Computed values

AuCaLa2Sr (P4/mmm, No. 123); PBEsol; lowest ω_opt(Γ) (< 0 if imaginary): 26.55 cm^-1
Bi2CsNbSe6 (C2/m, No. 12); SevenNet-l3i5 (machine-learned potential) (remark: doubtful: it relaxed to a cell whose proportions differ from the given one's by over 8%); lowest ω_opt(Γ) (< 0 if imaginary): 22.39 cm^-1
KGaF4 (P4/mmm); PET-MAD-S 1.6 (machine-learned potential); lowest ω_opt(Γ) (< 0 if imaginary): 52.45 cm^-1
orthorhombic tungsten diphosphide, +2% biaxial strain parallel to (001), zero out-of-plane strain; r2SCAN; lowest ω_opt(Γ) (< 0 if imaginary): 152.2 cm^-1
AuCaCdLa (F-43m, No. 216); r2SCAN; lowest ω_opt(Γ) (< 0 if imaginary): 46.31 cm^-1
BaPt2Sn2 (I4/mmm, No. 139); HSE06; lowest ω_opt(Γ) (< 0 if imaginary): -52.22 cm^-1
3R graphite (carbon); r2SCAN+rVV10; lowest ω_opt(Γ) (< 0 if imaginary): 877.3 cm^-1
Sc2HfIr2 (P-3m1); HSE12s; lowest ω_opt(Γ) (< 0 if imaginary): 125.2 cm^-1
Si4TiZr3 (Pm, No. 6); MACE-MPA-0 (machine-learned potential); lowest ω_opt(Γ) (< 0 if imaginary): 127.6 cm^-1
WTa2Al (P42/mmc); PET-OMAD-S (machine-learned potential); lowest ω_opt(Γ) (< 0 if imaginary): 86.50 cm^-1
Ag2La2ON3 (Pm); SevenNet-l3i5 (machine-learned potential); lowest ω_opt(Γ) (< 0 if imaginary): 47.81 cm^-1
Ta4CN3 (Cmm2); PET-OMat-S (machine-learned potential); lowest ω_opt(Γ) (< 0 if imaginary): 152.9 cm^-1
Ge2O6Sn (Ima2, No. 46); HISS; lowest ω_opt(Γ) (< 0 if imaginary): -76.31 cm^-1
TiTaNi2Si2 (Amm2); MACE-MPA-0 (machine-learned potential) (remark: doubtful: it relaxed to a cell whose proportions differ from the given one's by over 8%); lowest ω_opt(Γ) (< 0 if imaginary): 97.88 cm^-1
Ir2LaTi2 (I4/mmm, No. 139); PBEsol; lowest ω_opt(Γ) (< 0 if imaginary): 94.80 cm^-1; ab-plane electron-phonon resistivity at room temperature: 34.13 micro-ohm cm; phonon-limited electrical resistivity ρ_c at room temperature: 58.67 micro-ohm cm; electron-phonon coupling strength λ: 0.427; electron mean free path λ (300 K): 3.716 nm
Ga2SeTe (P6_3mc, No. 186); LDA; lowest ω_opt(Γ) (< 0 if imaginary): 18.59 cm^-1
baddeleyite-type titania; PBEsol; lowest ω_opt(Γ) (< 0 if imaginary): 137.4 cm^-1; relative permittivity ε_r (electronic contribution, averaged over directions): 7.642; long-wavelength index of refraction (isotropic average): 2.764; vs expt.: TiO2 (phase not stated): refractive index 2.58; TiO2 (rutile, P42/mnm): electronic permittivity 7.37 (weighted mean over directions)
Al2Cu2YZr (P-6m2, No. 187); r2SCAN; lowest ω_opt(Γ) (< 0 if imaginary): 92.30 cm^-1
MgPb3Se4 (P4/mmm, No. 123); GFN1-xTB (tight binding); lowest ω_opt(Γ) (< 0 if imaginary): 30.11 cm^-1
Mg2Mn3STe4 (R3m, No. 160); HSE06 (remark: not the ground state); lowest ω_opt(Γ) (< 0 if imaginary): 26.07 cm^-1
Mg4Se5Zn (R3m, No. 160), P = 3 GPa; r2SCAN; lowest ω_opt(Γ) (< 0 if imaginary): 31.59 cm^-1; relative permittivity ε_r (electronic contribution, averaged over directions): 4.640; long-wavelength index of refraction (isotropic average): 2.154; birefringence n_∥ − n_⊥ relative to the optic axis: -0.030
C49 titanium disilicide; PET-OMAD-S (machine-learned potential); lowest ω_opt(Γ) (< 0 if imaginary): 195.0 cm^-1
BiBr6KNa2 (R3, No. 146); HISS; lowest ω_opt(Γ) (< 0 if imaginary): 43.73 cm^-1
CHf2N2Zr (I4mm, No. 107); PET-OMat-S (machine-learned potential); lowest ω_opt(Γ) (< 0 if imaginary): 128.8 cm^-1
Co2GaTi (Fm-3m, No. 225), ε_biax = +1.5% in the (001) plane; PBEsol; lowest ω_opt(Γ) (< 0 if imaginary): 208.1 cm^-1
HfO2 (hafnium dioxide) (Pca2_1, No. 29), ε_[001] = -3%, uniaxial; PBEsol; lowest ω_opt(Γ) (< 0 if imaginary): 129.1 cm^-1; average κ_L at room temperature: 13.33 W/mK; orientation-averaged phonon thermal conductivity at room temperature for isotopically pure material: 13.38 W/mK; vs expt.: unstrained HfO2 (monoclinic, P21/c): thermal conductivity 1.14 W/(m K)
Ir2Zn3 (R-3m, No. 166); PET-MAD-S 1.6 (machine-learned potential); lowest ω_opt(Γ) (< 0 if imaginary): 76.93 cm^-1
NiPdSi (P4_2/mmc, No. 131); GAM; lowest ω_opt(Γ) (< 0 if imaginary): 145.5 cm^-1
Ca3F2Sn (Cmcm, No. 63), ε_biax = -0.8% in the (001) plane; r2SCAN; lowest ω_opt(Γ) (< 0 if imaginary): 48.00 cm^-1
CoN2Ti4Zn (Amm2, No. 38), ε_biax = +2.4% in the (010) plane; PBEsol; lowest ω_opt(Γ) (< 0 if imaginary): -40.75 cm^-1
CoCuHfSi2 (I-4m2, No. 119), constrained to the HfRhCuSi2 lattice; r2SCAN; lowest ω_opt(Γ) (< 0 if imaginary): 103.3 cm^-1
MnPt2 (Immm, No. 71); r2SCAN (remark: not the ground state); lowest ω_opt(Γ) (< 0 if imaginary): 85.06 cm^-1